First-principles data

Compound  Symmetry  Functional  M$_{tot}$ per f.u. [μ_B]
Ti2V3N5  C2/m  r2SCAN meta-GGA  0.00